Computed values

Crystal & Space group & Theory & Remark & Result \\
\hline
trigonal NaK$_{3}$Te$_{2}$O$_{6}$ & #147 & PBEsol & - & unit-cell volume (12 atoms) 216.2 Å³; volume per atom 18.01 Å³ \\
Ga3AlN2Sb2 & R3m & HISS & - & unit-cell volume (hexagonal axes, 24 atoms) 451.3 Å³ \\
tetragonal Zn$_{8}$Co$_{4}$Sc & #139 & r2SCAN & - & unit-cell volume 353.6 Å³; number of atoms in the cell 26 \\
AgPb3 & Pm-3m & PBE+D3 & - & unit-cell volume 113.1 Å³; number of formula units Z 1 \\
K$_2$ZnGeCl$_6$ & No. 146 & B3LYP & - & unit-cell volume (hexagonal axes) 1069 Å³; number of formula units Z 3 \\
orthorhombic AlAgTlF$_{5}$ & #38 & r2SCAN & - & unit-cell volume (32 atoms) 503.4 Å³; volume per atom 15.73 Å³ \\
orthorhombic RbCs$_{3}$Br$_{4}$ & #65 & PET-OMat-S (machine-learned potential) & - & unit-cell volume 780.4 Å³; number of atoms in the cell 16 \\
trigonal HgNiAsBr & #156 & PBE & - & unit-cell volume 95.77 Å³; number of atoms in the cell 4; volume per atom 23.94 Å³ \\
SiSn & P-3m1 & rSCAN & - & unit-cell volume (4 atoms) 107.5 Å³; volume per atom 26.87 Å³ \\
LuZnGe & P63/mmc & HSE06 & doubtful: it relaxed to a cell whose proportions differ from the given one's by over 8% & unit-cell volume (6 atoms) 117.0 Å³ \\
hexagonal CdNbTi$_{2}$B$_{4}$ & #187 & r2SCAN & - & unit-cell volume (8 atoms) 92.00 Å³ \\
rhombohedral CdZn$_{3}$Te$_{3}$Se & #160 & PBEsol & - & unit-cell volume (hexagonal axes) 667.0 Å³; number of formula units Z 3 \\